Calculated properties

Compound	Space group	Functional	Cell volume V [Å³]	Number of atoms in the cell
Tl$_4$SnS$_4$	P$\bar{4}$2$_1$c, no. 114	r2SCAN	565.4	18